Task: estimate the PBEsol+DMFT result for Cr3Co [Pm-3n].
Answer: electronic specific heat coefficient 26.332 mJ/(mol K²)

Task: estimate the PBEsol+DMFT result for W4VN5 [P-6m2, No. 187].
Answer: electronic specific heat coefficient 12.19 mJ/(mol K²)

Q: What does r²SCAN give for MgZrCu2 [Fm-3m, No. 225]?
A: The energy above hull (E_hull) is 0.0 meV atom⁻¹, the cohesive energy Ec is 3.98 eV per atom, the total DOS at the Fermi energy is 0.39 per eV per atom, the γ_bare is 3.68 mJ/(mol K²) and the calculated density is 6.30 g cm⁻³.

Q: What does r²SCAN give for Ag2Au3Ga2 [C2/m]?
A: The energy above hull (E_hull) is 81 meV atom⁻¹, the cohesive energy Ec is 3.17 eV per atom, the total DOS at the Fermi energy is 0.27 per eV per atom, the γ_bare is 4.41 mJ/(mol K²), the calculated density is 12.76 g cm⁻³ and the spin-orbit-corrected formation energy per atom is -0.079 eV per atom.

Task: estimate the r²SCAN result for MgHfZr6 [P4/mmm].
Answer: energy above hull (E_hull) 67 meV atom⁻¹, cohesive energy Ec 5.23 eV per atom, total DOS at the Fermi energy 1.24 per eV per atom, γ_bare 23.44 mJ/(mol K²), calculated density 6.80 g cm⁻³ and spin-orbit-corrected formation energy per atom 0.048 eV per atom

Task: estimate the PBEsol+DMFT result for Rh2In2Sn [P-3m1, No. 164].
Answer: electronic specific heat coefficient 5.265 mJ/(mol K²)

Q: What does PBEsol+DMFT give for an atomically thin sheet of ordered Hf0.5Zr0.5VS4 [C2/m, No. 12] (2-layer stack)?
A: The electronic specific heat coefficient is 30.552 mJ/(mol K²).

Task: estimate the GGA-PBEsol result for tetragonal PdO [P4_2/mmc, No. 131].
Answer: frequency of the lowest Γ-point optical mode (negative values denote imaginary frequencies) 155.4 cm⁻¹, mean coefficient of linear thermal expansion at T = 300 K 5.264 ppm/K, linear thermal expansion coefficient perpendicular to the c axis at 300 K 4.870 ppm/K, linear thermal expansion coefficient parallel to the c axis at 300 K 6.054 ppm/K, Grüneisen constant γ at 300 K 1.060 and Cp(300 K) 38.56 J/(mol K)
Experiment gives it a linear thermal expansion coefficient of 6.7 10⁻⁶/K (tetragonal, along a, 293 to 1023 K), a linear thermal expansion coefficient of 7.7 10⁻⁶/K (tetragonal, along c, 293 to 1023 K) and a heat capacity of 31.38 J/(mol K) (298.15 K).

Task: estimate the r²SCAN result for Ca2TiO4 [Fddd, No. 70].
Answer: vib. entropy (50 K) 7.0 J/(mol K), vib. entropy (100 K) 31.5 J/(mol K), vib. entropy (200 K) 91.0 J/(mol K), vib. entropy (298 K) 140.0 J/(mol K), vib. entropy (600 K) 245.7 J/(mol K) and vib. entropy (1000 K) 330.4 J/(mol K)

Q: What does r²SCAN give for ZrTi2AuN [P4/mmm, No. 123]?
A: The energy above hull (E_hull) is 26 meV atom⁻¹, the cohesive energy Ec is 5.77 eV per atom, the total DOS at the Fermi energy is 0.46 per eV per atom, the γ_bare is 5.45 mJ/(mol K²), the calculated density is 8.68 g cm⁻³ and the spin-orbit-corrected formation energy per atom is -1.137 eV per atom.

Q: What does r²SCAN, harmonic, at constant volume give for MnFeB2 [Amm2, No. 38]?
A: The harmonic heat capacity at 298 K by r2SCAN is 70.4 J/(mol K).

Task: estimate the r²SCAN result for Sc3Mn2RhSi3 [Amm2, No. 38].
Answer: energy above hull (E_hull) 3 meV atom⁻¹, cohesive energy Ec 5.06 eV per atom, total DOS at the Fermi energy 0.45 per eV per atom, γ_bare 9.54 mJ/(mol K²) and calculated density 4.88 g cm⁻³

Task: estimate the r²SCAN result for Cu6Sn5:Ag,Ga (2 Ag_Cu per 12 Cu sites, 1 Ga_Sn per 10 Sn sites).
Answer: relative volume change upon formation from the pure elements -4.59 %, formation enthalpy -0.0200 eV/atom and energy above competing phases 0.035 eV/atom

Q: What does r²SCAN give for Y4NpN5 [I4/m, No. 87]?
A: The energy above hull (E_hull) is 0.0 meV atom⁻¹, the cohesive energy Ec is 6.37 eV per atom, the total DOS at the Fermi energy is 0.22 per eV per atom, the γ_bare is 5.2 mJ/(mol K²), the calculated density is 7.49 g cm⁻³ and the spin-orbit-corrected formation energy per atom is -1.891 eV per atom.

Task: estimate the r²SCAN result for Ti6Sb2N [P-3m1, No. 164].
Answer: energy above hull (E_hull) 43 meV atom⁻¹, cohesive energy Ec 5.03 eV per atom, total DOS at the Fermi energy 0.95 per eV per atom, γ_bare 20.07 mJ/(mol K²), calculated density 6.29 g cm⁻³ and spin-orbit-corrected formation energy per atom -0.809 eV per atom

Task: estimate the PBEsol+DMFT result for Ti2VC3 [P-3m1, No. 164].
Answer: electronic specific heat coefficient 6.036 mJ/(mol K²)

Q: What does PBEsol+DMFT give for Ti4Pt [R-3m, No. 166]?
A: The electronic specific heat coefficient is 19.150 mJ/(mol K²).

Q: What does r²SCAN give for Np2N3 [Ia-3]?
A: The energy above hull (E_hull) is 0.0 meV atom⁻¹, the cohesive energy Ec is 6.17 eV per atom, the total DOS at the Fermi energy is 0.31 per eV per atom, the γ_bare is 3.60 mJ/(mol K²), the calculated density is 11.2 g cm⁻³ and the spin-orbit-corrected formation energy per atom is -1.590 eV per atom.

Q: What does r²SCAN give for AgCo5S8 [F-43m, No. 216]?
A: The isochoric molar heat capacity at 50 K is 43 J/(mol K), the isochoric molar heat capacity at 100 K is 139 J/(mol K), the isochoric molar heat capacity at 200 K is 260 J/(mol K), the isochoric molar heat capacity at 298 K is 304 J/(mol K), the isochoric molar heat capacity at 600 K is 337 J/(mol K) and the isochoric molar heat capacity at 1000 K is 344 J/(mol K).

Task: estimate the r²SCAN result for Ti3RhPdIn3 [P-6].
Answer: energy above hull (E_hull) 11 meV atom⁻¹, cohesive energy Ec 4.35 eV per atom, total DOS at the Fermi energy 0.72 per eV per atom, γ_bare 13.52 mJ/(mol K²) and calculated density 8.09 g cm⁻³

Task: estimate the r²SCAN result for Pd3Au2Sn2 [R-3m, No. 166].
Answer: energy above hull (E_hull) 65 meV atom⁻¹, cohesive energy Ec 3.97 eV per atom, total DOS at the Fermi energy 0.39 per eV per atom, γ_bare 6.37 mJ/(mol K²), calculated density 12.64 g cm⁻³ and spin-orbit-corrected formation energy per atom -0.300 eV per atom

Task: estimate the r²SCAN result for Ir2TiAl [P4/mmm, No. 123].
Answer: energy above hull (E_hull) 56 meV atom⁻¹, cohesive energy Ec 6.65 eV per atom, total DOS at the Fermi energy 0.43 per eV per atom, γ_bare 4.04 mJ/(mol K²), calculated density 13.45 g cm⁻³ and spin-orbit-corrected formation energy per atom -1.002 eV per atom

Task: estimate the r²SCAN result for Al2SnO4F2 [Pnma, No. 62].
Answer: vib. entropy (50 K) 5.4 J/(mol K), vib. entropy (100 K) 27.9 J/(mol K), vib. entropy (200 K) 85.5 J/(mol K), vib. entropy (298 K) 141.3 J/(mol K), vib. entropy (600 K) 270.0 J/(mol K) and vib. entropy (1000 K) 378.0 J/(mol K)

Q: What does PBEsol+DMFT give for Mo2Ga2C [P63/mmc] (-1.6% uniaxial strain along [0001])?
A: The electronic specific heat coefficient is 5.000 mJ/(mol K²).